First-principles data

MnSe$_{4}$Te in C2/m, at 300 K / r2SCAN+rVV10 / percentage ratio of third-order to harmonic forces under classical thermal sampling 19 / Γ$_{4ph}$ as a percentage of Γ$_{total}$ for heat-carrying phonons 7 / off-diagonal contribution to lattice thermal conductivity in percent 2
AgGaGeSe4 in I-4, at 600 K / r2SCAN+rVV10 / percentage ratio of third-order to harmonic forces under classical thermal sampling 27 / Γ$_{4ph}$ as a percentage of Γ$_{total}$ for heat-carrying phonons 27 / off-diagonal contribution to lattice thermal conductivity in percent 12
chalcopyrite CdSb$_{2}$Sn, at 600 K / r2SCAN+rVV10 / percentage ratio of third-order to harmonic forces under classical thermal sampling 28 / Γ$_{4ph}$ as a percentage of Γ$_{total}$ for heat-carrying phonons 35 / off-diagonal contribution to lattice thermal conductivity in percent 5
clinohedrite (CaZnSiO$_{4}$·H$_{2}$O), at 600 K / DFT (r2SCAN) / percentage ratio of third-order to harmonic forces under classical thermal sampling 23
Bi$_{2}$Mg$_{2}$Zn in Ibam, at 300 K / r2SCAN+rVV10 / percentage ratio of third-order to harmonic forces under classical thermal sampling 26 / Γ$_{4ph}$ as a percentage of Γ$_{total}$ for heat-carrying phonons 14 / off-diagonal contribution to lattice thermal conductivity in percent 11
rubidium magnesium iodide (RbMgI$_{3}$) in Pnma, at 300 K / r2SCAN+rVV10 / percentage ratio of third-order to harmonic forces under classical thermal sampling 25 / Γ$_{4ph}$ as a percentage of Γ$_{total}$ for heat-carrying phonons 12 / off-diagonal contribution to lattice thermal conductivity in percent 23
PdP3O9 in P-1, at 600 K / DFT (r2SCAN) / percentage ratio of third-order to harmonic forces under classical thermal sampling 19 / Γ$_{4ph}$ as a percentage of Γ$_{total}$ for heat-carrying phonons 33 / off-diagonal contribution to lattice thermal conductivity in percent 27
SrZn2Ti2O7 in Imm2, at 300 K / DFT (r2SCAN) / percentage ratio of third-order to harmonic forces under classical thermal sampling 16 / Γ$_{4ph}$ as a percentage of Γ$_{total}$ for heat-carrying phonons 9 / off-diagonal contribution to lattice thermal conductivity in percent 9
BiNSr$_{3}$ in P6$_{3}$/mmc, at 600 K / r2SCAN+rVV10 / percentage ratio of third-order to harmonic forces under classical thermal sampling 22 / Γ$_{4ph}$ as a percentage of Γ$_{total}$ for heat-carrying phonons 22 / off-diagonal contribution to lattice thermal conductivity in percent 11
AgAl$_{3}$As$_{2}$Te$_{2}$ in P$\bar{4}$m2, at 300 K / r2SCAN+rVV10 / percentage ratio of third-order to harmonic forces under classical thermal sampling 18 / Γ$_{4ph}$ as a percentage of Γ$_{total}$ for heat-carrying phonons 21 / off-diagonal contribution to lattice thermal conductivity in percent 3
GaInMgSe$_{4}$ in I$\bar{4}$, at 600 K / r2SCAN+rVV10 / percentage ratio of third-order to harmonic forces under classical thermal sampling 27 / Γ$_{4ph}$ as a percentage of Γ$_{total}$ for heat-carrying phonons 16 / off-diagonal contribution to lattice thermal conductivity in percent 4
3R-tungsten diselenide, at 600 K / r2SCAN+rVV10 / percentage ratio of third-order to harmonic forces under classical thermal sampling 17 / Γ$_{4ph}$ as a percentage of Γ$_{total}$ for heat-carrying phonons 5 / off-diagonal contribution to lattice thermal conductivity in percent 0.00
ordered Hf$_{0.5}$Zr$_{0.5}$GeO$_{4}$ in I$\bar{4}$m2, at 600 K / DFT (r2SCAN) / percentage ratio of third-order to harmonic forces under classical thermal sampling 18 / Γ$_{4ph}$ as a percentage of Γ$_{total}$ for heat-carrying phonons 8 / off-diagonal contribution to lattice thermal conductivity in percent 11
Cu$_{2}$MgSnTe$_{4}$ in P$\bar{4}$2m, at 300 K / r2SCAN+rVV10 / percentage ratio of third-order to harmonic forces under classical thermal sampling 23 / Γ$_{4ph}$ as a percentage of Γ$_{total}$ for heat-carrying phonons 20 / off-diagonal contribution to lattice thermal conductivity in percent 1
BaLa$_{2}$N$_{6}$Ta$_{2}$ in I4/mmm, at 300 K / DFT (r2SCAN) / percentage ratio of third-order to harmonic forces under classical thermal sampling 14 / Γ$_{4ph}$ as a percentage of Γ$_{total}$ for heat-carrying phonons 14 / off-diagonal contribution to lattice thermal conductivity in percent 6
Mn$_{5}$O$_{8}$ in C2/m, at 300 K / r2SCAN+U / percentage ratio of third-order to harmonic forces under classical thermal sampling 14 / Γ$_{4ph}$ as a percentage of Γ$_{total}$ for heat-carrying phonons 5 / off-diagonal contribution to lattice thermal conductivity in percent 2